DFT results

r²SCAN gives Cu3Mg2Zn in R-3m an electron occupation of the 3d subshell per copper atom of 9.8, an EF-referenced center of mass of the occupied Cu 3d partial DOS of -3.19 eV, an electron occupation of the 3d subshell per zinc atom of 10 and an EF-referenced center of mass of the occupied Zn 3d partial DOS of -7.57 eV.

r2SCAN+rVV10 gives C16H14CaN2O4 in C2/c an electron occupation of the 1s subshell per hydrogen atom of 0.7 and a barycentre of the filled part of the H 1s band referenced to the valence band edge Ev of -5.35 eV.

r²SCAN gives Al2SnY5 in I4/mcm an electron occupation of the 4d subshell per yttrium atom of 2.0, an EF-referenced center of mass of the occupied Y 4d partial DOS of -1.50 eV, an electron occupation of the 3p subshell per aluminum atom of 2.5, an EF-referenced center of mass of the occupied Al 3p partial DOS of -1.63 eV, an electron occupation of the 5s subshell per tin atom of 1.4 and an EF-referenced center of mass of the occupied Sn 5s partial DOS of -7.58 eV.

r²SCAN gives O6RbTaTe in P-31c an electron occupation of the 4p subshell per rubidium atom of 6.0, a barycentre of the filled part of the Rb 4p band referenced to the valence band edge Ev of -7.47 eV, an electron occupation of the 5d subshell per tantalum atom of 2.3, a barycentre of the filled part of the Ta 5d band referenced to the valence band edge Ev of -3.16 eV, an electron occupation of the 5s subshell per tellurium atom of 0.7 and a barycentre of the filled part of the Te 5s band referenced to the valence band edge Ev of -8.76 eV.